According to PET-OMat-S (machine-learned potential), ordered Zr$_{1.5}$Ti$_{1.5}$Ir (R32, No. 155) (remark: doubtful: the cell is unstable against strain in DFT) has a VRH shear modulus G of 24.05 GPa, a Hill Young's modulus E$_H$ of 68.48 GPa, a polycrystalline Poisson's ratio ν (Hill average) of 0.424, a longitudinal sound velocity v$_l$ (polycrystalline) of 4.420 km s⁻¹, a transverse wave speed c$_T$ in a polycrystalline solid of 1.607 km s⁻¹ and a θ$_D$ from elastic constants of 207.8 K.
At the r2SCAN level, TiCoZn2 (Pmmn) shows a free-carrier plasma frequency of 2.66 eV, a Fermi velocity v$_F$ (rms) of 2.92 ×10⁵ m/s, a ρλ of 23.1 ×10⁻¹⁶ Ω m², a minimum plasma frequency of 1.36 eV, a highest plasma frequency ω$_p$ in any direction of 3.32 eV and a ρλ product along the best axis of 15.7 ×10⁻¹⁶ Ω m².
At the rMS-RPBEl level, Pt7Sb (Fm-3m) shows a formation energy from the elements of -0.11 eV atom⁻¹.
At the r2SCAN+U level, Nd$_3$FeO$_6$ (Cmc2$_1$, No. 36) (remark: 4f levels left out) shows an energy above hull (E$_{hull}$) of 9 meV per atom, a ρ$_{calc}$ of 6.46 g cm⁻³ and a M$_{tot}$ (excl. 4f) of 5 μB per formula unit.
According to r2SCAN, TbPdSn (Pnma, No. 62) has a ⟨ε$_2$^inter⟩ (800–2500 nm) of 20.
According to r2SCAN+rVV10+SOC, ZnInF$_6$ (R-3, No. 148) has a calculated energy band gap of 0.00 eV.
According to HSE06, Al2CS (I-42d) has a calculated smallest direct gap of 2.52 eV and a calculated fundamental gap including spin–orbit effects of 2.51 eV.
According to r2SCAN, Y$_5$Zn$_2$Ga (I4/mcm, No. 140) has a Zn-site V$_{zz}$ of -4.31 ×10²¹ V/m², a (V$_{xx}$ − V$_{yy}$)/V$_{zz}$ at the Zn site of 0.51, a magnitude of e²qQ/h at the Zn site of 12.7 MHz, a highest pure quadrupole resonance frequency of zinc of 3.65 MHz, a Ga-site V$_{zz}$ of 3.77 ×10²¹ V/m² and a (V$_{xx}$ − V$_{yy}$)/V$_{zz}$ at the Ga site of 0.00.
According to SevenNet-l3i5 (machine-learned potential), Sr2Ni2GaGe (P4mm) (remark: without LO-TO splitting) has a highest phonon wavenumber at q = 0 (without LO–TO splitting) of 217 cm-1.
At the r2SCAN level, TiVNi$_6$ (P-6m2, No. 187) shows a bulk modulus B$_0$ of 223 GPa.
At the r2SCAN+rVV10 level, WVTe$_4$ (P-6m2, No. 187) shows a formation energy from the elements of -0.24 eV atom⁻¹.
At the r2SCAN level, AgZr$_2$TeO$_8$ (C2/m, No. 12) shows an energy above hull (E$_{hull}$) of 38 meV per atom, an atomisation energy per atom of 5.47 eV atom⁻¹, a ρ$_{calc}$ of 6.04 g cm⁻³ and a formation energy per atom including spin-orbit coupling of -2.191 eV atom⁻¹.
According to r2SCAN, the (010) facet of NbCuSn (Pnma, No. 62) (3.9 Å film) has an average nearest-neighbor distance of 2.543 angstrom, a z$_{max}$ − z$_{min}$ of the slab's atomic positions of 2.615 angstrom and a shortest nearest-neighbor distance of 2.530 angstrom.
According to r2SCAN+rVV10 with HSE06 band edges, a substitutional Li impurity at the Hg site (Li<sub>Hg</sub>) in Cu<sub>2</sub>HgSe<sub>2</sub>SnTe<sub>2</sub> (C2) (in the growth that favours it most) has an E$_{form}$ at the VBM (q = 0) of 0.43 eV and an E$_{form}$ at the VBM (q = -1) of 0.47 eV.
At the r2SCAN level, CaNi2Si2 (P4/nmm) shows an electronic DOS at the Fermi energy of 0.49 per eV per atom.
According to r2SCAN, La$_2$HfRh$_4$As$_3$ (P-4m2, No. 115) has an ε$_1$ at 633 nm of 6.4 and an imaginary part of the dielectric function at 633 nm of 18.
According to r2SCAN with HSE06 band edges, a substitutional Ho impurity at the Pb site in pre-perovskite lead(II) titanate (I4/m) (at the defect's most favorable μ limit) (remark: further charges may be stable) has a midgap formation energy of 0.63 eV.
At the r2SCAN level, Ti2Fe2Rh2InGa (P-4m2) shows an ε$_2$ at 3 eV excluding the intraband (Drude) term of 18 and an ε$_2$ at 5 eV excluding the intraband (Drude) term of 9.6.
At the r2SCAN+rVV10 level, Ba2Ni3 (P-3m1) shows a R at λ = 450 nm of 48 %, a R at λ = 550 nm of 47 %, a R at λ = 633 nm of 47 % and a R at λ = 650 nm of 48 %.
At the r2SCAN+rVV10 shifted to the HSE06 gap level, (C12H14N2)Br2 (P-1) shows a refractive index at 589 nm in a direction 55° from the a axis of 1.65, a real part of the refractive index at 589 nm with the electric field 33° off the b axis of 1.93 and an index of refraction at 589 nm for light polarized 31° from the c-axis of 1.95.
According to r2SCAN, Ca$_2$Ti$_2$O$_5$Se$_2$ (C2/m, No. 12) has an electron polaron coupling constant α of 1.81, a stabilisation energy of the electron polaron of 116 meV and a m*$_{pol}$ (electron) of 0.69 m_0.
According to r2SCAN, the 119Sn nuclear gamma resonance (NGR) spectrum of V$_6$AuSn (Amm2, No. 38) has an isomeric shift of Sn referred to CaSnO$_3$ or SnO$_2$ of 1.51 mm/s, a Mössbauer quadrupole splitting of tin of -0.16 mm/s, a Sn-site V$_{zz}$ of 1.83 ×10²¹ V/m² and a (V$_{xx}$ − V$_{yy}$)/V$_{zz}$ at the Sn site of 0.63.
At the r2SCAN+U level, Ca2FeO3Cl (P4/nmm) shows an electron band mass of 19.00 m_0.
At the r2SCAN level, ErVO$_4$ (I4$_1$/amd, No. 141) shows a maximum polar-mode LO frequency ω$_{LO}$ of 974 cm-1.